formula  theory  remark  result
F-43m GaP (111)B deposited on R-3m RbHoS2 (0001)  r2SCAN+rVV10  -  work per unit area to separate the interface into two free surfaces 0.672 J/m²; shortest interfacial contact distance 2.35 angstrom; dipole-induced potential shift at the interface 4.25 eV
Fm-3m LaSe (100) deposited on P-42_1m BaSe3 (100)  r2SCAN+rVV10  this method failed a lab check: work of separation  work per unit area to separate the interface into two free surfaces 2.05 J/m²
I4_1/amd Sn (101) deposited on Pm-3m MgPd (110)  r2SCAN+rVV10  -  work per unit area to separate the interface into two free surfaces 1.76 J/m²; shortest interfacial contact distance 2.59 angstrom; contact potential -0.0461 eV
Fm-3m CsF (110) deposited on F-43m InAs (110), fit 3  r2SCAN+rVV10  -  work per unit area to separate the interface into two free surfaces 0.699 J/m²; shortest interfacial contact distance 2.21 angstrom; dipole-induced potential shift at the interface -3.12 eV
I4/mmm Bi2O2Se (112) deposited on Pmc2_1 AlInN2 (110) [wurtzite (10-10)]  r2SCAN+rVV10  -  work per unit area to separate the interface into two free surfaces 1.95 J/m²; shortest interfacial contact distance 1.83 angstrom; dipole-induced potential shift at the interface -0.48 eV
F-43m AlAs (110) deposited on I-42d CuInS2 (110), fit 3  r2SCAN+rVV10  -  reversible work per unit area to separate the interface into two free surfaces 0.75 J/m²; shortest interfacial contact distance 2.27 angstrom; dipole-induced energy shift at the interface -0.10 eV
Fm-3m Pt (110) deposited on Fm-3m HgF2 (110)  r2SCAN+rVV10  this method failed a lab check: work of separation  work per unit area to separate the interface into two free surfaces 1.70 J/m²
Fd-3m Bi2Ru2O7(111) on P63/mmc BN(0001)  r2SCAN+rVV10  this method failed a lab check: work of separation  work per unit area to separate the interface into two free surfaces 0.454 J/m²
Pm-3m SrTiO3 (110) deposited on Pnma Sb2S3 (100)  r2SCAN+rVV10  -  work per unit area to separate the interface into two free surfaces 0.55 J/m²; shortest interfacial contact distance 2.86 angstrom; dipole-induced potential shift at the interface 0.23 eV
I4/mmm WSi2 (101) deposited on F-43m InAs (110)  r2SCAN+rVV10  this method failed a lab check: work of separation  work per unit area to separate the interface into two free surfaces 1.28 J/m²
P63/mmc Tl(0001) on P63/mmc WS2(0001)  r2SCAN+rVV10  this method failed a lab check: work of separation  work per unit area to separate the interface into two free surfaces 0.463 J/m²
P6/mmm ScB2(10-11) on Pm-3m TbMg(110)  r2SCAN+rVV10  -  work per unit area to separate the interface into two free surfaces 2.44 J/m²; shortest interfacial contact distance 2.39 angstrom; contact potential 0.147 eV
I4/mmm MoSi2 (001) deposited on P4_2/mnm RuO2 (110)  r2SCAN+rVV10  -  work per unit area to separate the interface into two free surfaces 3.60 J/m²; shortest interfacial contact distance 1.62 angstrom; contact potential -0.851 eV
Fm-3m SrF2(110) on Pm-3m KZnF3(100), fit 3  r2SCAN+rVV10  -  work per unit area to separate the interface into two free surfaces 1.06 J/m²; shortest interfacial contact distance 2.04 angstrom; dipole-induced potential shift at the interface -1.12 eV
Fm-3m Pb (110) deposited on Pna2_1 ZnSiN2 (010)  r2SCAN+rVV10  this method failed a lab check: work of separation  work per unit area to separate the interface into two free surfaces 0.82 J/m²
P4/mmm NbRu (101) deposited on Im-3m W (110)  r2SCAN+rVV10  -  work per unit area to separate the interface into two free surfaces 6.13 J/m²; shortest interfacial contact distance 2.72 angstrom; contact potential -0.525 eV
Fm-3m HgF2(110) on F-43m GaAs(110)  r2SCAN+rVV10  -  work per unit area to separate the interface into two free surfaces 2.01 J/m²; shortest interfacial contact distance 1.84 angstrom
F-43m LiAlGe (100) deposited on P4/nmm BiOBr (001)  r2SCAN+rVV10  -  work per unit area to separate the interface into two free surfaces 0.27 J/m²; shortest interfacial contact distance 2.70 angstrom
R3m InSe (0001) deposited on I-42d CuInSe2 (101)  r2SCAN+rVV10  -  work per unit area to separate the interface into two free surfaces 0.189 J/m²; shortest interfacial contact distance 3.43 angstrom; dipole-induced potential shift at the interface 0.00249 eV
Cmcm Pd3Te2 (010) deposited on I4/mmm In (101)  r2SCAN+rVV10  -  work per unit area to separate the interface into two free surfaces 1.71 J/m²; shortest interfacial contact distance 2.60 angstrom; contact potential 0.799 eV
P63/mmc ZrNi3(10-11) on R-3m B6As(01-12)  r2SCAN+rVV10  this method failed a lab check: work of separation  work per unit area to separate the interface into two free surfaces 4.14 J/m²
Be (0001) deposited on YB6 (111)  r2SCAN+rVV10  -  reversible work per unit area to separate the interface into two free surfaces 2.46 J/m²; min(W_sep, 2γ_metal) 2.46 J/m²; Young–Dupré contact angle 77 degrees; interfacial spacing d 1.64 angstrom
F-43m GaP (110) deposited on R-3m RbNdO2 (10-14)  r2SCAN+rVV10  -  work per unit area to separate the interface into two free surfaces 0.646 J/m²; shortest interfacial contact distance 1.85 angstrom; dipole-induced potential shift at the interface 2.09 eV
P6_3mc BeO (10-10) deposited on R-3m Cs2O (10-14), fit 3  r2SCAN+rVV10  -  work per unit area to separate the interface into two free surfaces 1.11 J/m²; shortest interfacial contact distance 1.59 angstrom; dipole-induced potential shift at the interface 3.90 eV
P-3m1 CaMg2As2 (0001) deposited on Cmcm BaZnOS (001)  r2SCAN+rVV10  -  work per unit area to separate the interface into two free surfaces 0.520 J/m²; shortest interfacial contact distance 2.40 angstrom; dipole-induced potential shift at the interface -0.425 eV
R-3m Bi2Se3(0001) on I4/mmm Ba2ZrS4(001)  r2SCAN+rVV10  -  work per unit area to separate the interface into two free surfaces 0.36 J/m²; shortest interfacial contact distance 3.40 angstrom; dipole-induced potential shift at the interface 0.51 eV
C2/m BiSe2 (100) deposited on P2_1/c As2Se3 (010)  r2SCAN+rVV10  -  work per unit area to separate the interface into two free surfaces 0.397 J/m²; shortest interfacial contact distance 3.06 angstrom; dipole-induced potential shift at the interface -0.245 eV
Fm-3m Ag (111) deposited on Fm-3m Mg2Sn (111)  r2SCAN+rVV10  this method failed a lab check: work of separation  work per unit area to separate the interface into two free surfaces 1.33 J/m²
F-43m ZnS (110) deposited on P2_1 Te2O5 (001)  r2SCAN+rVV10  -  work per unit area to separate the interface into two free surfaces 0.819 J/m²; shortest interfacial contact distance 1.98 angstrom; dipole-induced potential shift at the interface 0.531 eV
Pm-3m SrMg (100) deposited on Pnma MoO3 (100)  r2SCAN+rVV10  this method failed a lab check: work of separation  work per unit area to separate the interface into two free surfaces 3.96 J/m²
P-3m1 CaMg2As2(0001) on Pm-3m TlCl(110)  r2SCAN+rVV10  -  work per unit area to separate the interface into two free surfaces 0.70 J/m²; shortest interfacial contact distance 2.46 angstrom; dipole-induced potential shift at the interface 0.06 eV
P-3m1 SnSe2 (0001) deposited on P-3m1 HfSe2 (0001)  r2SCAN+rVV10  -  work per unit area to separate the interface into two free surfaces 0.30 J/m²; shortest interfacial contact distance 3.79 angstrom; dipole-induced potential shift at the interface -0.02 eV